DFT results

monoclinic Ni3Pd7 (C2/m, #12) was studied in r2SCAN meta-GGA, where its calculated band gap equals 0.00 eV.
Au2SiTe4 (I-42m) was studied in HSE06 hybrid DFT, where its calculated band gap equals 0.00 eV.